Q: What does r2SCAN give for MgRh$_{4}$Zn$_{2}$Sn (P4/mmm)?
A: The nearest neighbours (Mg–Rh) is 2.65 Å, the nearest neighbours (Rh–Zn) is 2.65 Å and the nearest neighbours (Rh–Sn) is 2.66 Å.

Q: What does r2SCAN+rVV10 give for InAlS3 (P21/m)?
A: The nearest neighbours (In–S) is 2.39 Å and the nearest neighbours (Al–S) is 2.41 Å.

Q: What does r2SCAN+rVV10 give for Ag$_{2}$TeBr$_{6}$ (R$\bar{3}$)?
A: The nearest neighbours (Te–Br) is 2.73 Å and the nearest neighbours (Ag–Br) is 2.82 Å.

Task: estimate the r2SCAN result for IrCu$_{4}$Zn$_{5}$ (P4/mmm).
Answer: nearest neighbours (Cu–Zn) 2.53 Å and nearest neighbours (Ir–Zn) 2.59 Å

Task: estimate the r2SCAN+rVV10 result for Y$_{6}$GeSe$_{4}$ (Cmcm).
Answer: nearest neighbours (Y–Se) 2.79 Å and nearest neighbours (Y–Ge) 2.89 Å

Task: estimate the r2SCAN+rVV10 result for Li$_{3}$YBr$_{6}$ (C2/c).
Answer: nearest neighbours (Li–Br) 2.70 Å and nearest neighbours (Y–Br) 2.78 Å

Q: What does r2SCAN give for MnRh$_{3}$Al$_{2}$ (P4/mmm)?
A: The nearest neighbours (Rh–Al) is 2.55 Å and the nearest neighbours (Mn–Rh) is 2.65 Å.

Task: estimate the r2SCAN result for Zr$_{2}$NiAs$_{2}$ (P6$_{3}$/mmc).
Answer: nearest neighbours (Ni–As) 2.26 Å and nearest neighbours (Zr–As) 2.70 Å

Q: What does r2SCAN+U+rVV10 give for RbVCl$_{3}$ (P6$_{3}$/mmc)?
A: The nearest neighbours (V–Cl) is 2.48 Å and the nearest neighbours (Rb–Cl) is 3.49 Å.

Q: What does r2SCAN give for Zr$_{3}$RhO (Cmcm)?
A: The nearest neighbours (Zr–O) is 2.31 Å and the nearest neighbours (Zr–Rh) is 2.71 Å.

Q: What does r2SCAN+rVV10 give for C$_{12}$H$_{16}$Cl$_{4}$CuN$_{2}$ (C2/c)?
A: The nearest neighbours (N–H) is 1.03 Å, the nearest neighbours (H–C) is 1.08 Å, the nearest neighbours (N–C) is 1.34 Å and the nearest neighbours (Cu–Cl) is 2.24 Å.

Task: estimate the r2SCAN result for Zr3Pd4Ge4 (Immm).
Answer: nearest neighbours (Pd–Ge) 2.46 Å and nearest neighbours (Zr–Ge) 2.85 Å